Computed values

At the MACE-MPA-0 (machine-learned potential) level, Ta3Cr3C4 (space group No. 156) shows a unit cell volume (20 atoms) of 220.2 Å³.
At the r2SCAN meta-GGA level, WCu (space group No. 51) shows a unit cell volume (Z = 2) of 55.07 Å³.
According to DFT (PBE), MgCdAlIn3S8 (space group No. 160) has a unit cell volume (hexagonal axes, 42 atoms) of 943.3 Å³.
At the SevenNet-0+D3(BJ) (machine-learned potential) level, Ca12SiGe3O4 (space group No. 25) shows a unit cell volume of 408.9 Å³ and a number of formula units Z of 1.
According to DFT (PBEsol), Al7Ga (space group No. 225) has a unit cell volume of 516.2 Å³ and a number of formula units Z of 4.
At the r2SCAN meta-GGA level, LiHg2InS4 (space group I-4) shows a unit cell volume (Z = 2) of 388.5 Å³.
According to r2SCAN meta-GGA, PdCuH2 (space group No. 115) has a unit cell volume (4 atoms) of 34.36 Å³.
According to DFT (PBEsol), AgAuO2 (space group No. 63) has a unit cell volume (Z = 4) of 234.1 Å³.